Simulation summary

Within r2SCAN+D4, hexagonal Ge2Sb2Te5 (P-3m1) is found to have a cell volume V (Z = 1) of 283.5 Å³ and a volume per atom of 31.50 Å³. FePdAs (P4/nmm, #129) was studied in rVV10, where its unit cell volume (6 atoms) equals 87.78 Å³. bcc elemental silver was studied in AM05, where its unit-cell volume (2 atoms) equals 33.54 Å³. CaIrGaSn (Cmc2_1, #36) was studied in r²SCAN, where its unit-cell volume equals 330.2 Å³ and its number of atoms in the cell equals 16.